DFT results

| Compound | Space group | Theory | Mean longitudinal polar phonon [meV] |
|---|---|---|---|
| Ta2NiRuSn2 | I-42d, #122 | r2SCAN | 33 |
| ZnPtTeO6 | P42nm, #102 | r2SCAN | 64 |